We ran HSE06 on CsSnH [P21/m] and found that its calculated Eg (monolayer) is 0.84 eV.
When PuIBrF [R3m] is calculated with r2SCAN+rVV10, the calculated Eg (monolayer) is 0.58 eV, the calculated monolayer minimum same-spin direct bandgap is 0.59 eV and the calculated Eg (monolayer, with SOC) is 0.50 eV.